Calculated properties

C₁₀H₁₆Ag₂I₄N₄ (P1̄)
functional: r²SCAN+rVV10
modulus of elasticity in shear: 5.5 GPa
Young's modulus E: 14.5 GPa
Poisson's ratio: 0.32
density ρ: 3.20 g/cc
bulk modulus −V(∂P/∂V): 13.3 GPa
universal elastic anisotropy index: 2.0

LiMnCl3 (C2/m)
functional: r2SCAN
modulus of elasticity in shear: 16 GPa
Young's modulus E: 40 GPa

Ba6Pt2P (C2/m)
functional: r²SCAN+rVV10
modulus of elasticity in shear: 6.2 GPa
Young's modulus E: 16.3 GPa
Poisson's ratio: 0.32
density ρ: 4.96 g/cc
bulk modulus −V(∂P/∂V): 14.3 GPa
universal elastic anisotropy index: 2.8

Hf₃Ta₂InGaSi (P2₁/m)
functional: r2SCAN
modulus of elasticity in shear: 89 GPa
Young's modulus E: 224 GPa

TaRuPdPt (Pmmm)
functional: r2SCAN
modulus of elasticity in shear: 139 GPa
Young's modulus E: 357 GPa
Poisson's ratio: 0.28
density ρ: 16.1 g/cc
bulk modulus −V(∂P/∂V): 276 GPa
universal elastic anisotropy index: 0.35

hydrogen bromide phase III
functional: r²SCAN+rVV10
modulus of elasticity in shear: 5.5 GPa
Young's modulus E: 13.3 GPa
Poisson's ratio: 0.20
density ρ: 3.13 g/cc
bulk modulus −V(∂P/∂V): 7.4 GPa
universal elastic anisotropy index: 1.5
expt.: HBr (cubic, Fm-3m): density = 2.78 g/cm³ (100 K)

GaGeVO₅ (Pnma)
functional: r2SCAN
modulus of elasticity in shear: 51 GPa
Young's modulus E: 137 GPa

HfPd₇As₂ (I4/mmm)
functional: r2SCAN
modulus of elasticity in shear: 43.3 GPa
Young's modulus E: 119 GPa
Poisson's ratio: 0.38
density ρ: 10.9 g/cc
bulk modulus −V(∂P/∂V): 162 GPa
universal elastic anisotropy index: 0.88

V₂Ni₉Si (P4/mmm)
functional: r2SCAN
modulus of elasticity in shear: 103 GPa
Young's modulus E: 270 GPa
Poisson's ratio: 0.31
density ρ: 8.47 g/cc
bulk modulus −V(∂P/∂V): 232 GPa
universal elastic anisotropy index: 0.58

Hf₄TiN₆ (Cmcm)
functional: r2SCAN
modulus of elasticity in shear: 128 GPa
Young's modulus E: 325 GPa

Ca₆Ge₂N (Fm3̄m)
functional: r2SCAN
modulus of elasticity in shear: 37.2 GPa
Young's modulus E: 86.0 GPa
Poisson's ratio: 0.16
density ρ: 2.98 g/cc
bulk modulus −V(∂P/∂V): 41.7 GPa
universal elastic anisotropy index: 0.00

HfZr9In2 (P4/mmm)
functional: r2SCAN
modulus of elasticity in shear: 49 GPa
Young's modulus E: 126 GPa

Mg14ZnVO16 (P4/mmm)
functional: r²SCAN+U
modulus of elasticity in shear: 129 GPa
Young's modulus E: 309 GPa
Poisson's ratio: 0.20
density ρ: 3.94 g/cc
bulk modulus −V(∂P/∂V): 170 GPa
universal elastic anisotropy index: 0.09

Hf₂ZrO₃N₂ (Cmcm)
functional: r2SCAN
modulus of elasticity in shear: 80 GPa
Young's modulus E: 211 GPa

Nd3AlGe3 (Cmcm)
functional: r2SCAN
modulus of elasticity in shear: 49 GPa
Young's modulus E: 121 GPa

YIrAl₄Si₂ (P4/mmm)
functional: r2SCAN
modulus of elasticity in shear: 46.0 GPa
Young's modulus E: 121 GPa
Poisson's ratio: 0.32
density ρ: 5.23 g/cc
bulk modulus −V(∂P/∂V): 112 GPa
universal elastic anisotropy index: 0.48